First-principles data

We ran r²SCAN with the RPA's correction on a neutral Si vacancy in FeSi-type OsSi (space group P213) and found that its formation energy of a neutral vacancy of the highest-electronegativity element, including the random phase approximation correction is 2.76 eV.